Calculated properties

We ran r2SCAN on As2CNV4 [P-3m1] and found that its energy above the convex hull is 87 meV per atom, its cohesive energy is 5.34 eV/atom, its D(EF) is 0.66 per eV per atom, its Sommerfeld parameter γ from the bare DOS at EF is 12.32 mJ/(mol K²) and its theoretical density is 6.65 g/cm3.
When CaRhPd2Ga4 [R-3m] is calculated with r2SCAN, the energy above the convex hull is 89 meV per atom, the cohesive energy is 4.02 eV/atom, the D(EF) is 0.44 per eV per atom, the Sommerfeld parameter γ from the bare DOS at EF is 8.32 mJ/(mol K²) and the theoretical density is 7.53 g/cm3.